Calculated properties

Q: What does HSEsol give for Ge2SbTe5V [P3m1, no. 156] (remark: another spin order may be lower)?
A: The net magnetic moment is 2.00 μB per formula unit.

Task: estimate the PBE result for cadmium manganite [I4_1/a, no. 88].
Answer: magnetic moment 0.00 μB/formula unit

Task: estimate the LAK result for TiGaO3 [R3c] (remark: another spin order may be lower).
Answer: magnetic moment 1.0 μB per formula unit

Q: What does PBE give for CoFe2Ga [P4/mmm, no. 123]?
A: The total magnetic moment per formula unit is 6.11 μB.

Q: What does PBE give for BaU2S4 [I-42d]?
A: The magnetic moment is 6.00 μB/formula unit.

Task: estimate the PBEsol result for CsF6Re [R-3m, no. 166].
Answer: net moment 2.0 μB/formula unit

Task: estimate the r2SCAN+rVV10 result for HgLa2Sb4 [P-4m2, no. 115].
Answer: total magnetic moment 0.00 μB/formula unit

Q: What does r2SCAN give for Mn5Sn3Zr2 [Pmm2, no. 25] (remark: the magnetic order is undecided)?
A: The magnetic moment per formula unit is 3.75 μB.